Simulation summary

With HSE06 + spin-orbit coupling, we obtain for conduction-band electrons in orthorhombic ordered Na0.5Li1.5Si3 (Pnma) a thermoelectric power at 900 K and a carrier density of 1e+19 cm⁻³ of -195 μV/K, a thermoelectric power at 900 K and a carrier density of 1e+20 cm⁻³ of -300 μV/K and a thermoelectric power at 900 K and a carrier density of 1e+21 cm⁻³ of -122 μV/K.

Calculations on hole carriers in monoclinic SrTi2O5 (C2) with r2SCAN + spin-orbit coupling yield a thermoelectric power at 900 K and a carrier density of 1e+18 cm⁻³ of 752 μV/K, a thermoelectric power at 900 K and a carrier density of 1e+19 cm⁻³ of 553 μV/K, a thermoelectric power at 900 K and a carrier density of 1e+20 cm⁻³ of 354 μV/K and a thermoelectric power at 900 K and a carrier density of 1e+21 cm⁻³ of 149 μV/K.

With r2SCAN + spin-orbit coupling, we obtain for hole carriers in barite-type rubidium perchlorate (remark: The holes are so heavy that they may hop rather than move in bands, which the calculation assumes) a thermoelectric power at 900 K and a carrier density of 1e+18 cm⁻³ of 933 μV/K, a thermoelectric power at 900 K and a carrier density of 1e+19 cm⁻³ of 734 μV/K, a thermoelectric power at 900 K and a carrier density of 1e+20 cm⁻³ of 536 μV/K and a thermoelectric power at 900 K and a carrier density of 1e+21 cm⁻³ of 337 μV/K.

Calculations on holes in Y2AgF7 (R-3m) with r2SCAN + spin-orbit coupling (remark: The holes are so heavy that they may hop rather than move in bands, which the calculation assumes) yield a thermoelectric power at 900 K and a carrier density of 1e+18 cm⁻³ of 843 μV/K, a thermoelectric power at 900 K and a carrier density of 1e+19 cm⁻³ of 644 μV/K, a thermoelectric power at 900 K and a carrier density of 1e+20 cm⁻³ of 446 μV/K and a thermoelectric power at 900 K and a carrier density of 1e+21 cm⁻³ of 249 μV/K.

Calculations on holes in L12 LuAl3 (Pm-3m) with HSE06 + spin-orbit coupling yield a thermoelectric power at 900 K and a carrier density of 1e+18 cm⁻³ of 1 μV/K, a thermoelectric power at 900 K and a carrier density of 1e+19 cm⁻³ of 1 μV/K, a thermoelectric power at 900 K and a carrier density of 1e+20 cm⁻³ of 1 μV/K and a thermoelectric power at 900 K and a carrier density of 1e+21 cm⁻³ of 0 μV/K.

With r2SCAN + spin-orbit coupling, we obtain for hole carriers in orthorhombic ordered Rb0.5Li0.5NH2 (Pnma) a thermoelectric power at 900 K and a carrier density of 1e+18 cm⁻³ of 795 μV/K, a thermoelectric power at 900 K and a carrier density of 1e+19 cm⁻³ of 597 μV/K, a thermoelectric power at 900 K and a carrier density of 1e+20 cm⁻³ of 399 μV/K and a thermoelectric power at 900 K and a carrier density of 1e+21 cm⁻³ of 203 μV/K.

Calculations on conduction-band electrons in tetragonal AgZn2AlS4 (I-42m) with r2SCAN + spin-orbit coupling yield a thermoelectric power at 900 K and a carrier density of 1e+18 cm⁻³ of -446 μV/K, a thermoelectric power at 900 K and a carrier density of 1e+19 cm⁻³ of -254 μV/K and a thermoelectric power at 900 K and a carrier density of 1e+20 cm⁻³ of -96 μV/K.

Calculations on hole carriers in monoclinic CZSiS (Pc) with r2SCAN + spin-orbit coupling yield a thermoelectric power at 900 K and a carrier density of 1e+18 cm⁻³ of 779 μV/K, a thermoelectric power at 900 K and a carrier density of 1e+19 cm⁻³ of 581 μV/K, a thermoelectric power at 900 K and a carrier density of 1e+20 cm⁻³ of 384 μV/K and a thermoelectric power at 900 K and a carrier density of 1e+21 cm⁻³ of 196 μV/K.

With r2SCAN + spin-orbit coupling, we obtain for hole carriers in orthorhombic BaAlH5 (Pna21) a thermoelectric power at 900 K and a carrier density of 1e+18 cm⁻³ of 664 μV/K, a thermoelectric power at 900 K and a carrier density of 1e+19 cm⁻³ of 466 μV/K, a thermoelectric power at 900 K and a carrier density of 1e+20 cm⁻³ of 271 μV/K and a thermoelectric power at 900 K and a carrier density of 1e+21 cm⁻³ of 97 μV/K.

With HSE06 + spin-orbit coupling, we obtain for conduction-band electrons in monoclinic Zr2TiNi2Pd2As4 (Pm) a thermoelectric power at 900 K and a carrier density of 1e+18 cm⁻³ of -2 μV/K, a thermoelectric power at 900 K and a carrier density of 1e+19 cm⁻³ of -2 μV/K, a thermoelectric power at 900 K and a carrier density of 1e+20 cm⁻³ of -10 μV/K and a thermoelectric power at 900 K and a carrier density of 1e+21 cm⁻³ of -57 μV/K.

Calculations on hole carriers in tetragonal rubidium tetrafluoroaurate(III) (I4/mcm) with HSE06 + spin-orbit coupling (remark: The holes are so heavy that they may hop rather than move in bands, which the calculation assumes) yield a thermoelectric power at 900 K and a carrier density of 1e+18 cm⁻³ of 843 μV/K, a thermoelectric power at 900 K and a carrier density of 1e+19 cm⁻³ of 644 μV/K, a thermoelectric power at 900 K and a carrier density of 1e+20 cm⁻³ of 446 μV/K and a thermoelectric power at 900 K and a carrier density of 1e+21 cm⁻³ of 243 μV/K.

With HSE06 + spin-orbit coupling, we obtain for hole carriers in tetragonal strontium yttrium tantalate (I4/m) a thermoelectric power at 900 K and a carrier density of 1e+18 cm⁻³ of 908 μV/K, a thermoelectric power at 900 K and a carrier density of 1e+19 cm⁻³ of 709 μV/K, a thermoelectric power at 900 K and a carrier density of 1e+20 cm⁻³ of 511 μV/K and a thermoelectric power at 900 K and a carrier density of 1e+21 cm⁻³ of 313 μV/K.

With r2SCAN + spin-orbit coupling, we obtain for hole carriers in alpha-yttrium sulfide fluoride (P4/nmm) a thermoelectric power at 900 K and a carrier density of 1e+18 cm⁻³ of 746 μV/K, a thermoelectric power at 900 K and a carrier density of 1e+19 cm⁻³ of 549 μV/K, a thermoelectric power at 900 K and a carrier density of 1e+20 cm⁻³ of 354 μV/K and a thermoelectric power at 900 K and a carrier density of 1e+21 cm⁻³ of 184 μV/K.

Calculations on conduction-band electrons in half-Heusler ScPdSb (F-43m) with r2SCAN + spin-orbit coupling (remark: The undoped crystal's own electrons and holes change the coefficient by 10 μV/K or more up to 10¹⁸ per cm³ at 300 K, up to 10¹⁹ at 600 K and up to 10²⁰ at 900 K, and the second set's often at heavier doping and lower temperature too. Those values, of which some even have their sign reversed, hang on the gap, and on giving electrons and holes the same relaxation time. HSE06 gives these bands a gap of 0.40 eV) yield a thermoelectric power at 900 K and a carrier density of 1e+18 cm⁻³ of 37 μV/K, a thermoelectric power at 900 K and a carrier density of 1e+19 cm⁻³ of 1 μV/K, a thermoelectric power at 900 K and a carrier density of 1e+20 cm⁻³ of -228 μV/K and a thermoelectric power at 900 K and a carrier density of 1e+21 cm⁻³ of -157 μV/K.

With r2SCAN + spin-orbit coupling, we obtain for conduction-band electrons in tetragonal AgSnSeF (P4/nmm) (remark: The undoped crystal's own electrons and holes change the coefficient by 10 μV/K or more up to 10¹⁸ per cm³ at 900 K, and the second set's often at heavier doping and lower temperature too. Those values hang on the gap, and on giving electrons and holes the same relaxation time. r2SCAN usually makes a gap too narrow. HSE06 gives these bands a gap of 1.60 eV) a thermoelectric power at 900 K and a carrier density of 1e+18 cm⁻³ of -681 μV/K, a thermoelectric power at 900 K and a carrier density of 1e+19 cm⁻³ of -539 μV/K, a thermoelectric power at 900 K and a carrier density of 1e+20 cm⁻³ of -342 μV/K and a thermoelectric power at 900 K and a carrier density of 1e+21 cm⁻³ of -152 μV/K.

Calculations on conduction-band electrons in tetragonal beta-bismuth trioxide with HSE06 + spin-orbit coupling yield a thermoelectric power at 900 K and a carrier density of 1e+18 cm⁻³ of -509 μV/K, a thermoelectric power at 900 K and a carrier density of 1e+19 cm⁻³ of -313 μV/K and a thermoelectric power at 900 K and a carrier density of 1e+20 cm⁻³ of -137 μV/K.

With r2SCAN + spin-orbit coupling, we obtain for hole carriers in cubic Pt3Bi2S2 (I213) (remark: The undoped crystal's own electrons and holes change the coefficient by 10 μV/K or more up to 10²¹ per cm³ at 300 K, up to 10²¹ at 600 K and up to 10²¹ at 900 K, and the second set's often at heavier doping and lower temperature too. Those values, of which some even have their sign reversed, hang on the overlap, and on giving electrons and holes the same relaxation time. r2SCAN can close a real gap) a thermoelectric power at 900 K and a carrier density of 1e+18 cm⁻³ of -13 μV/K, a thermoelectric power at 900 K and a carrier density of 1e+19 cm⁻³ of -13 μV/K, a thermoelectric power at 900 K and a carrier density of 1e+20 cm⁻³ of -14 μV/K and a thermoelectric power at 900 K and a carrier density of 1e+21 cm⁻³ of -11 μV/K.

With r2SCAN + spin-orbit coupling, we obtain for hole carriers in CsCl-type caesium auride (Pm-3m) a thermoelectric power at 900 K and a carrier density of 1e+18 cm⁻³ of 453 μV/K, a thermoelectric power at 900 K and a carrier density of 1e+19 cm⁻³ of 261 μV/K and a thermoelectric power at 900 K and a carrier density of 1e+20 cm⁻³ of 106 μV/K.

With HSE06 + spin-orbit coupling, we obtain for electrons in YSc3S6 (P21/m) a thermoelectric power at 900 K and a carrier density of 1e+18 cm⁻³ of -602 μV/K, a thermoelectric power at 900 K and a carrier density of 1e+19 cm⁻³ of -404 μV/K, a thermoelectric power at 900 K and a carrier density of 1e+20 cm⁻³ of -210 μV/K and a thermoelectric power at 900 K and a carrier density of 1e+21 cm⁻³ of -55 μV/K.

Calculations on hole carriers in tetragonal Cs3Mg2Cl7 (I4/mmm) with HSE06 + spin-orbit coupling (remark: The holes are so heavy that they may hop rather than move in bands, which the calculation assumes) yield a thermoelectric power at 900 K and a carrier density of 1e+18 cm⁻³ of 851 μV/K, a thermoelectric power at 900 K and a carrier density of 1e+19 cm⁻³ of 652 μV/K, a thermoelectric power at 900 K and a carrier density of 1e+20 cm⁻³ of 454 μV/K and a thermoelectric power at 900 K and a carrier density of 1e+21 cm⁻³ of 255 μV/K.

With r2SCAN + spin-orbit coupling, we obtain for conduction-band electrons in rhombohedral Ba2RhTeO6 (R-3m) (remark: The undoped crystal's own electrons and holes change the coefficient by 10 μV/K or more up to 10¹⁸ per cm³ at 600 K and up to 10¹⁹ at 900 K, and the second set's often at heavier doping and lower temperature too. Those values, of which some even have their sign reversed, hang on the gap, and on giving electrons and holes the same relaxation time. r2SCAN usually makes a gap too narrow. HSE06 gives these bands a gap of 1.47 eV) a thermoelectric power at 900 K and a carrier density of 1e+18 cm⁻³ of 288 μV/K, a thermoelectric power at 900 K and a carrier density of 1e+19 cm⁻³ of -428 μV/K, a thermoelectric power at 900 K and a carrier density of 1e+20 cm⁻³ of -381 μV/K and a thermoelectric power at 900 K and a carrier density of 1e+21 cm⁻³ of -186 μV/K.

Calculations on holes in NaPO3NH3 (P63) with HSE06 + spin-orbit coupling (remark: The holes are so heavy that they may hop rather than move in bands, which the calculation assumes) yield a thermoelectric power at 900 K and a carrier density of 1e+18 cm⁻³ of 849 μV/K, a thermoelectric power at 900 K and a carrier density of 1e+19 cm⁻³ of 651 μV/K, a thermoelectric power at 900 K and a carrier density of 1e+20 cm⁻³ of 452 μV/K and a thermoelectric power at 900 K and a carrier density of 1e+21 cm⁻³ of 251 μV/K.

With r2SCAN + spin-orbit coupling, we obtain for conduction-band electrons in alpha-iron tetraphosphide (remark: The undoped crystal's own electrons and holes change the coefficient by 10 μV/K or more up to 10¹⁸ per cm³ at 900 K, and the second set's often at heavier doping and lower temperature too. Those values hang on the gap, and on giving electrons and holes the same relaxation time. r2SCAN usually makes a gap too narrow) a thermoelectric power at 900 K and a carrier density of 1e+18 cm⁻³ of -677 μV/K, a thermoelectric power at 900 K and a carrier density of 1e+19 cm⁻³ of -561 μV/K, a thermoelectric power at 900 K and a carrier density of 1e+20 cm⁻³ of -366 μV/K and a thermoelectric power at 900 K and a carrier density of 1e+21 cm⁻³ of -187 μV/K.

With r2SCAN + spin-orbit coupling, we obtain for holes in MgBeTe2 (P-4m2) a thermoelectric power at 900 K and a carrier density of 1e+18 cm⁻³ of 650 μV/K, a thermoelectric power at 900 K and a carrier density of 1e+19 cm⁻³ of 453 μV/K, a thermoelectric power at 900 K and a carrier density of 1e+20 cm⁻³ of 270 μV/K and a thermoelectric power at 900 K and a carrier density of 1e+21 cm⁻³ of 125 μV/K.

With HSE06 + spin-orbit coupling, we obtain for hole carriers in cubic ZnSc2O4 (Fd-3m) a thermoelectric power at 900 K and a carrier density of 1e+18 cm⁻³ of 823 μV/K, a thermoelectric power at 900 K and a carrier density of 1e+19 cm⁻³ of 625 μV/K, a thermoelectric power at 900 K and a carrier density of 1e+20 cm⁻³ of 426 μV/K and a thermoelectric power at 900 K and a carrier density of 1e+21 cm⁻³ of 230 μV/K.

With r2SCAN + spin-orbit coupling, we obtain for conduction-band electrons in triclinic CsC4O3N2H4I (P-1) (remark: The electrons are so heavy that they may hop rather than move in bands, which the calculation assumes) a thermoelectric power at 900 K and a carrier density of 1e+18 cm⁻³ of -756 μV/K, a thermoelectric power at 900 K and a carrier density of 1e+19 cm⁻³ of -558 μV/K, a thermoelectric power at 900 K and a carrier density of 1e+20 cm⁻³ of -358 μV/K and a thermoelectric power at 900 K and a carrier density of 1e+21 cm⁻³ of -154 μV/K.

Calculations on hole carriers in monoclinic sodium indium double tungstate (P2/c) with r2SCAN + spin-orbit coupling yield a thermoelectric power at 900 K and a carrier density of 1e+18 cm⁻³ of 836 μV/K, a thermoelectric power at 900 K and a carrier density of 1e+19 cm⁻³ of 638 μV/K, a thermoelectric power at 900 K and a carrier density of 1e+20 cm⁻³ of 440 μV/K and a thermoelectric power at 900 K and a carrier density of 1e+21 cm⁻³ of 244 μV/K.

Calculations on hole carriers in cubic ordered Ga0.75Al0.25N (P-43m) with r2SCAN + spin-orbit coupling yield a thermoelectric power at 900 K and a carrier density of 1e+18 cm⁻³ of 805 μV/K, a thermoelectric power at 900 K and a carrier density of 1e+19 cm⁻³ of 606 μV/K, a thermoelectric power at 900 K and a carrier density of 1e+20 cm⁻³ of 409 μV/K and a thermoelectric power at 900 K and a carrier density of 1e+21 cm⁻³ of 216 μV/K.

Calculations on hole carriers in monoclinic ZrTi2Ni2Pd2As4 (Pm) with r2SCAN + spin-orbit coupling (remark: The undoped crystal's own electrons and holes change the coefficient by 10 μV/K or more up to 10²⁰ per cm³ at 300 K, up to 10²¹ at 600 K and up to 10²¹ at 900 K, and the second set's often at heavier doping and lower temperature too. Those values, of which some even have their sign reversed, hang on the overlap, and on giving electrons and holes the same relaxation time. r2SCAN can close a real gap) yield a thermoelectric power at 900 K and a carrier density of 1e+18 cm⁻³ of -1 μV/K, a thermoelectric power at 900 K and a carrier density of 1e+19 cm⁻³ of 0 μV/K, a thermoelectric power at 900 K and a carrier density of 1e+20 cm⁻³ of 4 μV/K and a thermoelectric power at 900 K and a carrier density of 1e+21 cm⁻³ of 33 μV/K.

With r2SCAN + spin-orbit coupling, we obtain for conduction-band electrons in cubic Ir3Ge7 (Im-3m) (remark: The undoped crystal's own electrons and holes change the coefficient by 10 μV/K or more up to 10²⁰ per cm³ at 300 K, up to 10²¹ at 600 K and up to 10²¹ at 900 K, and the second set's often at heavier doping and lower temperature too. Those values, of which some even have their sign reversed, hang on the overlap, and on giving electrons and holes the same relaxation time. HSE06 gives these bands no gap) a thermoelectric power at 900 K and a carrier density of 1e+18 cm⁻³ of 33 μV/K, a thermoelectric power at 900 K and a carrier density of 1e+19 cm⁻³ of 32 μV/K, a thermoelectric power at 900 K and a carrier density of 1e+20 cm⁻³ of 28 μV/K and a thermoelectric power at 900 K and a carrier density of 1e+21 cm⁻³ of -25 μV/K.

Calculations on conduction-band electrons in hexagonal SrZnSn (P63/mmc) with r2SCAN + spin-orbit coupling (remark: The undoped crystal's own electrons and holes change the coefficient by 10 μV/K or more up to 10²¹ per cm³ at 300 K, up to 10²¹ at 600 K and up to 10²¹ at 900 K, and the second set's often at heavier doping and lower temperature too. Those values hang on the overlap, and on giving electrons and holes the same relaxation time. r2SCAN can close a real gap. HSE06 gives these bands no gap) yield a thermoelectric power at 900 K and a carrier density of 1e+18 cm⁻³ of -20 μV/K, a thermoelectric power at 900 K and a carrier density of 1e+19 cm⁻³ of -21 μV/K, a thermoelectric power at 900 K and a carrier density of 1e+20 cm⁻³ of -34 μV/K and a thermoelectric power at 900 K and a carrier density of 1e+21 cm⁻³ of -95 μV/K.

With HSE06 + spin-orbit coupling, we obtain for conduction-band electrons in hexagonal Ba3(BO3)P (P63/mmc) a thermoelectric power at 900 K and a carrier density of 1e+18 cm⁻³ of -721 μV/K, a thermoelectric power at 900 K and a carrier density of 1e+19 cm⁻³ of -522 μV/K, a thermoelectric power at 900 K and a carrier density of 1e+20 cm⁻³ of -327 μV/K and a thermoelectric power at 900 K and a carrier density of 1e+21 cm⁻³ of -150 μV/K.